First-principles data

1. sillenite-type Bi12TiO20: hybrid DFT (HSE06) a-axis length 10.238 Å [lab value: a = 10.176 Å (γ, bcc sillenite)]
2. Ti2Mo2CN in No. 44, -3% biaxial strain parallel to (100): DFT (r2SCAN) a-axis length 4.303 Å, unit-cell parameter b 4.145 Å, c 8.247 Å, density 7.082 g/cc, average nearest-neighbor distance ⟨d_NN⟩ 2.026 Å, minimum first-shell distance around Ti 2.005 Å